crystal  symmetry  theory  unit cell volume (80 atoms) [Å³]  volume per atom [Å³]
Ag2Zn2SiO5  P-1  DFT (r2SCAN)  1118  13.97